Simulation summary

perturbation theory for the dielectric response (r2SCAN) gives CaNaP (space group F-43m) a high-frequency dielectric constant ε∞ used in the polaron model of 5.36.